First-principles data

| Compound | Space group | Functional | Modulus of elasticity in shear [GPa] | E-modulus [GPa] | Poisson's coefficient ν | Density [g/cm^3] | Incompressibility K [GPa] | Universal anisotropy index A^U |
|---|---|---|---|---|---|---|---|---|
| Ir₅InAl₄ | P4/mmm | r²SCAN | 112 | 289 | 0.29 | 13.9 | 233 | 0.10 |